1. CoFeAs in F-43m: rSCAN net spin moment 1.05 Bohr magnetons per atom
2. NiP2O6 in C2/m: vdW-DF net spin moment 0.22 Bohr magnetons per atom
3. Bi2IrVTe6 in P21: r²SCAN+rVV10 (remark: the magnetic order is undecided) net spin moment 0.30 Bohr magnetons per atom
4. CrCo2 in Cmcm, (010)-oriented surface, film thickness 6.4 Å: r2SCAN (remark: doubtful) net spin moment 0.32 Bohr magnetons per atom
5. Y2Sc2Te2Se3S2 in P-1: r2SCAN net spin moment 0.00 Bohr magnetons per atom
6. Y2MnGa3 in P63/mmc: HSEsol net spin moment 0.64 Bohr magnetons per atom
7. CrCo4Ga3 in P4/mmm: WC net spin moment 0.44 Bohr magnetons per atom [observed: CoCr0.25Ga0.75 (alloy): saturation moment per atom = 0.35 μB (0 K, quenched, bulk magnetic measurements)]
8. LaGdO3 in Pnma: r2SCAN net spin moment 0.00 Bohr magnetons per atom